Sr3AgIn, (001) film, about 11 Å thick ({110} on the underlying tetragonal axes), with Sn for the outermost In by HISS (remark: doubtful) → density of electronic states g(E) within roughly 0.2 eV on either side of the Fermi level 0.556 states/eV per atom
monoclinic In<sub>3</sub>SiF<sub>7</sub> (Cm) by r2SCAN+rVV10 shifted to the HSE06 gap → index of refraction at 589 nm along a principal axis tilted 50° from a 2.01, index of refraction along b at a wavelength of 589 nm 2.16, n (λ = 589 nm, E at 24° to c) 2.20
marcasite-type RuAs2 (Pnnm) by r2SCAN + spin-orbit coupling (remark: The undoped crystal's own electrons and holes change the coefficient by 10 μV/K or more up to 10¹⁸ per cm³ at 600 K and up to 10²⁰ at 900 K, and the second set's often at heavier doping and lower temperature too. Those values hang on the gap, and on giving electrons and holes the same relaxation time. r2SCAN usually makes a gap too narrow. HSE06 gives these bands a gap of 0.97 eV) → intrinsic electrical conductivity in the c direction divided by the relaxation time at 300 K 5.1e-05 ×10¹⁸ per Ω m s, intrinsic electrical conductivity in the c direction divided by the relaxation time at 600 K 0.046 ×10¹⁸ per Ω m s, intrinsic electrical conductivity in the c direction divided by the relaxation time at 900 K 0.62 ×10¹⁸ per Ω m s
tetragonal FePt<sub>4</sub> intermetallic (I4/m) by PBEsol+SOC → magnetic moment 0.76 μB/atom
rhombohedral beryllium sulfide (R3m), Br on the S site (Br<sub>S</sub>) by the study of a defect in HSE06 (with r2SCAN's lattice and size correction) → ionisation energy of the Br donor (E<sub>CBM</sub> − E<sub>D</sub>) from HSE06 0.71 eV, HSE06 defect acceptor level above the VBM 4.02 eV, HSE06 depth of the defect's deepest level from the nearer band edge 0.71 eV
cubic barium hexaboride (Pm-3m), (110) facet, outermost layer a half layer of BaB<sub>2</sub>, subsurface 2 B by r2SCAN → surface energy σ 2.27 J m⁻²
orthorhombic BaAg<sub>5</sub>Al<sub>7</sub> intermetallic (Imm2) by r2SCAN → ratio of absorption cross-section to particle volume for a small sphere suspended in water at wavelengths of 400 to 700 nm 11 μm²/μm³, ratio of absorption cross-section to particle volume for a small sphere suspended in water at wavelengths of 700 to 1350 nm 3.7 μm²/μm³
Hf3Ti3CoTe2 (P-62m) by r2SCAN → ΔE<sub>f</sub> -0.46 eV atom⁻¹
monoclinic Sn<sub>2</sub>Se<sub>3</sub>S (Pm) by r2SCAN+rVV10 → atomic volume 25.5 Å^3/atom
monolayer Bi2Te3 on Pt(110) by r2SCAN+rVV10 (remark: the sheet didn't stay whole) → work of separation without relaxation 3.49 J m⁻², interfacial spacing 1.58 angstrom, contact work function 5.59 eV, sheet-induced vacuum level shift -0.844 eV
orthorhombic La<sub>3</sub>NiPt<sub>3</sub> intermetallic (Imm2) by r2SCAN → density of states at the Fermi level 0.74 per eV per atom
Hf3Ti2Se9Te (P3m1), at 4.5 GPa by LDA → density of electronic states g(E) within roughly 0.4 eV on either side of the Fermi level 0.302 states/eV per atom
Ti2VAl2 (Amm2) by AM05 → density of electronic states g(E) within roughly 0.2 eV on either side of the Fermi level 0.927 states/eV per atom
orthorhombic In<sub>4</sub>AlP<sub>4</sub>Sb (Imm2), +1.5% biaxial strain in the (001) plane by PET-MAD-S 1.6 (machine-learned potential) → atomic volume 26.5 Å^3/atom
RaSb (P-62m), 121Sb Mössbauer spectrum by r2SCAN+rVV10 → average Mössbauer isomer shift (IS) referenced to InSb 0.40 mm/s
orthorhombic TiMo<sub>3</sub>N<sub>4</sub> (titanium molybdenum nitride) (Fmm2) by r2SCAN → ρ<sub>calc</sub> 8.21 g/cc, cohesive energy per atom 5.95 eV atom⁻¹, electronic density of states at the Fermi level N(E<sub>F</sub>) 0.376 per eV per atom
Sn3As4 (P-43m) by r2SCAN and r2SCAN+rVV10 → highest infrared-active longitudinal optical mode frequency 237 1/cm
hexagonal UPtGa intermetallic (P-62m) by r2SCAN → largest magnetic moment from the spin density integrated over an atomic sphere 2.24 μ_B
theta-TaN (P-6m2) by r2SCAN → Wulff shape elongation 1.07, Wulff shape flatness 1, Wulff area fraction of the main facet family 19 %, ⟨γ⟩_Wulff 3.29 J m⁻², ΔE<sub>f</sub> (5 nm particle) -1.066 eV atom⁻¹, sphericity Ψ of the equilibrium particle shape 0.98
monoclinic AgCu<sub>4</sub>(PO<sub>4</sub>)<sub>3</sub> (C2/c) by r2SCAN+U → mean Bader basin volume V<sub>Bader</sub> of Ag 18.1 Å3, mean Bader basin volume V<sub>Bader</sub> of Cu 10.3 Å3, mean Bader basin volume V<sub>Bader</sub> of P 2.8 Å3, mean Bader basin volume V<sub>Bader</sub> of O 13.2 Å3
orthorhombic Nb<sub>2</sub>V<sub>10</sub>Au<sub>3</sub>Hg intermetallic (Pmmm), u: 4.5, double counting: fixed, bands: r2scan, kelvin: 600 by r2SCAN+DMFT at 600 K with U = 4.5 eV and a fixed double counting → share of the density of states projected onto magnetic ions at the poorer gap edge in dynamical mean-field theory (0 if there is no gap or a wide band sets it) 0.00 %
orthorhombic V<sub>5</sub>Pb intermetallic (Cmmm) by PET-MAD-S 1.6 (machine-learned potential) → lowest optical-branch frequency at the BZ center (negative for an imaginary mode) 104.0 1/cm
B1 barium telluride by r2SCAN+rVV10 → highest phonon frequency ω<sub>max</sub> 141 1/cm, highest zone-centre LO frequency 141 1/cm, phonon band center 82 1/cm, Debye temperature θ<sub>D</sub> from the average phonon frequency 157 K, largest gap in the vibrational density of states (VDOS) 0 1/cm, zero-point vibrational energy (ZPVE) 15.2 meV per atom
monoclinic NiPdSi<sub>2</sub> (nickel palladium silicide) (P2<sub>1</sub>/m), at 300 K by r2SCAN → ω at 50% κ<sub>ph</sub> accumulation 68 1/cm, ω at 90% κ<sub>ph</sub> accumulation 150 1/cm
tetragonal AgInSiS<sub>4</sub> (I-4) by HSE06 → calculated minimum vertical gap between the valence and conduction bands 3.25 eV, calculated band-gap energy (incl. SOC) 2.91 eV
hexagonal NiCuSi (nickel copper silicide) (P6<sub>3</sub>/mmc) by r2SCAN → EFG tensor eigenvalue V<sub>zz</sub> for Ni 1.37 ×10²¹ V/m², asymmetry parameter η of the Ni EFG tensor 0.00, Ni NQCC (absolute value) 5.37 MHz, highest nuclear quadrupole resonance frequency of nickel 2.69 MHz, EFG tensor eigenvalue V<sub>zz</sub> for Cu -1.10 ×10²¹ V/m², asymmetry parameter η of the Cu EFG tensor 0.00
Mg2ScWO6 (P1) by r2SCAN+U → phonon free energy F<sub>ph</sub>(50 K) 70 meV per atom, phonon free energy F<sub>ph</sub>(100 K) 70 meV per atom, phonon free energy F<sub>ph</sub>(200 K) 63 meV per atom, phonon free energy F<sub>ph</sub>(298 K) 49 meV per atom, phonon free energy F<sub>ph</sub>(600 K) -28 meV per atom, phonon free energy F<sub>ph</sub>(1000 K) -185 meV per atom
CaGeO3 perovskite (Pnma), N on O's site, site 8d at 0.21 0.54 0.71 by r2SCAN with HSE06 band edges → ZPL energy for hole capture by the -1 charge state 2.30 eV, lattice relaxation energy for hole capture by the -1 charge state 1.04 eV, ⟨ħω⟩ (h⁺ capture, initial q = -1) 59 meV, lower-bound estimate of the Huang–Rhys parameter S for hole trapping in charge state -1 17.7, classical nonradiative hole-trapping barrier (defect charge -1 before capture) 0.38 eV, photoluminescence peak energy for radiative recombination of a valence-band hole with the defect in charge state -1 1.26 eV
rhombohedral aluminum monoxycarbide (R-3m), at 12 GPa by PBEsol → atomic volume 9.4 Å^3/atom
Ca4V3O7 (R-3) by r2SCAN+U → energy lowering from the most stable collinear to a spiral spin structure 3.1 meV per magnetic atom, turn angle per unit length of the magnetic spiral 293 ° per nm, modulation period of the spiral spin structure 12 angstrom, angular deviation δθ from collinearity for the nearest twisted spin pair in the magnetic spiral 86 deg
orthorhombic AlLu<sub>2</sub>TaO<sub>7</sub> (aluminum lutetium tantalum oxide) (Cmcm) by MACE-MPA-0 (machine-learned potential) (remark: without LO-TO splitting) → top zone-centre optical mode 942 1/cm
monoclinic YScSe<sub>3</sub> (yttrium scandium selenide) (C2/m), Sc self-interstitial (Sc<sub>i</sub>), in the growth that favours it most by r2SCAN+rVV10 with HSE06 band edges (remark: further charges may be stable) → formation energy in the +3 charge state with the Fermi level at the valence band maximum -3.54 eV, formation energy in the +2 charge state with the Fermi level at the valence band maximum -2.27 eV